First-principles data

Ga2 Ge1 Se1(110) (space group I-42d) was studied in the study of adsorption in HSE06+D4 (starting from r²SCAN+rVV10's structures), where its CO adsorption energy (HSE06+D4) equals -0.38 eV.